Computed values

Formula	Symmetry	Theory	Result
Mg4IrAuIn2	P-6m2, No. 187	HSE06 hybrid DFT	mean atomic volume 20.0 Å3/atom
Na2In2ZrS6	C2/m, No. 12	r2SCAN meta-GGA	ΔE(VB1–VB2) 0.05 eV